Simulation summary

r²SCAN+rVV10 gives ZnC6O8N2·2H2O [C2/c] an electron polaron level below the CBM of 1.24 eV and a self-trapping energy of the electron polaron of 0.61 eV.

r²SCAN+rVV10 predicts that C12 Fe4 Ge1 O12 S4 [P-1] has an electron polaron level below the CBM of 0.95 eV and a self-trapping energy of the electron polaron of 0.46 eV.